Calculated properties

With r²SCAN+rVV10, we obtain for RhCuK2Br6 (Fm-3m, cubic) a first-neighbor distance r(Rh–Br) of 2.51 angstrom, a first-neighbor distance r(Cu–Br) of 2.58 angstrom and a first-neighbor distance r(K–Br) of 3.60 angstrom. Calculations on Cr2InNa3O6 (C2/m, monoclinic) with r²SCAN+U yield a theoretical minimum direct band gap of 3.32 eV. Calculations on Ni2Nb (P6/mmm, hexagonal) (at 12 GPa) with PET-OMAD-S (machine-learned potential) yield a lowest q = 0 optical phonon frequency ν_opt (minus sign if imaginary) of 115.0 1/cm. With r²SCAN shifted to the HSE06 gap, we obtain for Hg2AgPO4 (Pbam, orthorhombic) a long-wavelength limit of the optical refractive index n∞ of 2.15, an electronic dielectric constant of 4.63, a refractive index at a wavelength of 589 nm of 2.26, a static electronic birefringence of 0.210, a Δn at 589 nm of 0.263 and a direct absorption onset at α = 1 μm⁻¹ of 3.17 eV. With r2SCAN meta-GGA, we obtain for W2Nb3B6 (Cmmm, orthorhombic) a mean Bader atomic volume of niobium of 11.7 Å3, a mean Bader atomic volume of tungsten of 13.9 Å3 and a mean Bader atomic volume of boron of 8.6 Å3. Calculations on AlZnPdHf (F-43m, cubic) with r2SCAN meta-GGA yield a density of states at the Fermi level with spin-orbit coupling of 0.31 per eV per atom. Calculations on KRb4H5 (Immm, orthorhombic) with r²SCAN+rVV10 yield an electric field gradient (EFG) Vzz at potassium nuclei of -0.75 ×10²¹ V/m², a K-site field-gradient asymmetry parameter of 0.60, a magnitude of e²qQ/h at the K site of 1.09 MHz and a highest NQR transition frequency for K of 0.578 MHz. With r²SCAN+U, we obtain for CrSnF4 (C2/c) (remark: has imaginary modes; without LO-TO splitting) a highest Γ-point phonon frequency of 428 1/cm. With r²SCAN shifted to the HSE06 gap, we obtain for Ag2Ba2F7 (C2/m, monoclinic) a refractive index along the b axis at 589 nm of 1.18, an index of refraction at 589 nm for light polarized 3° from the c-axis of 1.60 and a principal refractive index at 589 nm (axis close to the bc-plane normal) of 1.65. With r²SCAN+U+rVV10, we obtain for RbCrCl3 (P-1) a mean Bader charge on rubidium atoms of 0.88 e, a mean Bader charge on chromium atoms of 1.36 e and a mean Bader charge on chlorine atoms of -0.75 e. With r²SCAN + spin-orbit coupling, we obtain for VCrMnSi (F-43m) a μ_orb of V (spins ∥ a) of -0.011 Bohr magnetons, a μ_orb of Cr (spins ∥ a) of 0.007 Bohr magnetons, a μ_orb of Mn (spins ∥ a) of 0.018 Bohr magnetons and a μ_orb of Si (spins ∥ a) of 0.003 Bohr magnetons. With mBEEF, we obtain for CsAuS3 (C2/c) an E_f of -0.63 eV per atom.